Computed values

Mg$_2$Au$_3$ (space group No. 139) by r2SCAN → 11 component of the elastic stiffness tensor in Voigt notation 109 GPa, 12 component of the elastic stiffness tensor in Voigt notation 96.5 GPa, 13 component of the elastic stiffness tensor in Voigt notation 86.4 GPa, 33 component of the elastic stiffness tensor in Voigt notation 176 GPa, 44 component of the elastic stiffness tensor in Voigt notation 48.9 GPa, 66 component of the elastic stiffness tensor in Voigt notation 60.4 GPa
Mg6Ga5Al (space group Immm) by r2SCAN → 44 component of the elastic stiffness tensor in Voigt notation 24.7 GPa, 55 component of the elastic stiffness tensor in Voigt notation 32.6 GPa, 66 component of the elastic stiffness tensor in Voigt notation 27.5 GPa
NiCr$_2$S$_4$ (space group No. 12) by r2SCAN → 11 component of the elastic stiffness tensor in Voigt notation 134 GPa, 12 component of the elastic stiffness tensor in Voigt notation 33.5 GPa, 13 component of the elastic stiffness tensor in Voigt notation 44.0 GPa, 22 component of the elastic stiffness tensor in Voigt notation 176 GPa, 23 component of the elastic stiffness tensor in Voigt notation 57.5 GPa, 33 component of the elastic stiffness tensor in Voigt notation 160 GPa
Ba2W2N5 (space group C2/m) by r2SCAN → 44 component of the elastic stiffness tensor in Voigt notation 61.0 GPa, 55 component of the elastic stiffness tensor in Voigt notation 59.6 GPa, 66 component of the elastic stiffness tensor in Voigt notation 64.6 GPa, 15 component of the elastic stiffness tensor in Voigt notation -10.6 GPa, 25 component of the elastic stiffness tensor in Voigt notation 25.5 GPa, 35 component of the elastic stiffness tensor in Voigt notation -6.3 GPa
Ca2Zn7F18 (space group P-1) by r2SCAN → 45 component of the elastic stiffness tensor in Voigt notation 4.8 GPa, 46 component of the elastic stiffness tensor in Voigt notation -2.9 GPa, 56 component of the elastic stiffness tensor in Voigt notation -2.6 GPa
KNa$_4$Ag$_3$F$_{12}$ (space group No. 204) by r2SCAN → 11 component of the elastic stiffness tensor in Voigt notation 69.6 GPa, 12 component of the elastic stiffness tensor in Voigt notation 31.8 GPa, 44 component of the elastic stiffness tensor in Voigt notation 17.2 GPa
K$_3$CeP$_2$S$_8$ (space group No. 14) by r2SCAN+rVV10 (remark: elastically unstable) → 46 component of the elastic stiffness tensor in Voigt notation -7.2 GPa
Sr2Bi2O5 (space group P21/m) by r2SCAN → 11 component of the elastic stiffness tensor in Voigt notation 63.5 GPa, 12 component of the elastic stiffness tensor in Voigt notation 30.7 GPa, 13 component of the elastic stiffness tensor in Voigt notation 23.7 GPa, 22 component of the elastic stiffness tensor in Voigt notation 141 GPa, 23 component of the elastic stiffness tensor in Voigt notation 35.2 GPa, 33 component of the elastic stiffness tensor in Voigt notation 95.5 GPa